{"formula": "As4Be2GeSi", "sg": "I-4", "xc": "r²SCAN", "distance to the next valence band [eV]": 0.00}
{"formula": "rock-salt ScS", "sg": "Fm-3m", "case": "-0.75% uniaxial strain along [001]", "xc": "r²SCAN", "remark": "without LO-TO splitting", "highest zone-center phonon [cm-1]": 332}
{"formula": "Se(10-10) with a TiS3(001) overlayer", "xc": "r²SCAN+rVV10", "work of separation [J/m²]": 0.272, "shortest distance across [Å]": 3.34, "interface dipole [eV]": -0.0393}
{"formula": "Rb2Mg2S3", "sg": "C2/m", "xc": "r²SCAN's bands fitted to HSE06's (with spin-orbit coupling)", "band gap of the bands used, in HSE06 with spin-orbit coupling [eV]": 3.33}